Task: estimate the PBE0 result for FeKO₂ (Pbca, no. 61).
Answer: calculated least direct gap 5.54 eV